Computed values

Formula	Space group	Method	E_above_hull [meV per atom]	Cohesion energy [eV per atom]	Mass density [g/cm³]	Formation energy per atom including spin-orbit coupling [eV per atom]
KGa2UCl8	P2/m	r2SCAN+rVV10	213	3.58	3.04	-1.633